First-principles data

compound  space group  method  result
cubic Rh2NiSi  Fm-3m  r2SCAN  distance to the convex hull 56 meV atom⁻¹; energy of cohesion 5.56 eV per atom; DOS(EF) 0.55 per eV per atom; Sommerfeld parameter γ from the bare DOS at EF 5.20 mJ/(mol K²); ρ_calc 9.77 g/cm^3
YbAuSn  Imm2  r2SCAN  distance to the convex hull 0.0 meV atom⁻¹; energy of cohesion 3.72 eV per atom; DOS(EF) 0.64 per eV per atom; Sommerfeld parameter γ from the bare DOS at EF 4.50 mJ/(mol K²); ρ_calc 11.55 g/cm^3; formation energy per atom including spin-orbit coupling -0.835 eV per atom
K2Ir3O9  I23  r2SCAN  distance to the convex hull 0.0 meV atom⁻¹; energy of cohesion 4.58 eV per atom; DOS(EF) 0.23 per eV per atom; Sommerfeld parameter γ from the bare DOS at EF 7.6 mJ/(mol K²); ρ_calc 6.41 g/cm^3; formation energy per atom including spin-orbit coupling -1.127 eV per atom
monoclinic LiSnI4  C2/m  r2SCAN+rVV10  distance to the convex hull 35 meV atom⁻¹; energy of cohesion 2.54 eV per atom; DOS(EF) 0.64 per eV per atom; Sommerfeld parameter γ from the bare DOS at EF 9.00 mJ/(mol K²); ρ_calc 4.97 g/cm^3; formation energy per atom including spin-orbit coupling -0.710 eV per atom
tetragonal Sr2ScIr4Ge3  P-4m2  r2SCAN  distance to the convex hull 43 meV atom⁻¹; energy of cohesion 5.53 eV per atom; DOS(EF) 0.42 per eV per atom; Sommerfeld parameter γ from the bare DOS at EF 10.0 mJ/(mol K²); ρ_calc 10.37 g/cm^3; formation energy per atom including spin-orbit coupling -0.727 eV per atom
CsPtGa  Cmme  r2SCAN+rVV10  distance to the convex hull 25 meV atom⁻¹; energy of cohesion 3.75 eV per atom; DOS(EF) 0.40 per eV per atom; Sommerfeld parameter γ from the bare DOS at EF 2.85 mJ/(mol K²); ρ_calc 5.25 g/cm^3; formation energy per atom including spin-orbit coupling -0.412 eV per atom
monoclinic Tl2Zn2PuTe4  C2/m  r2SCAN+rVV10  distance to the convex hull 75 meV atom⁻¹; energy of cohesion 3.05 eV per atom; DOS(EF) 0.39 per eV per atom; Sommerfeld parameter γ from the bare DOS at EF 8.19 mJ/(mol K²); ρ_calc 7.71 g/cm^3; formation energy per atom including spin-orbit coupling -0.577 eV per atom
tetragonal Ni4Pt3  I4/mmm  r2SCAN  distance to the convex hull 59 meV atom⁻¹; energy of cohesion 5.15 eV per atom; DOS(EF) 0.84 per eV per atom; Sommerfeld parameter γ from the bare DOS at EF 13.86 mJ/(mol K²); ρ_calc 15.27 g/cm^3; formation energy per atom including spin-orbit coupling -0.053 eV per atom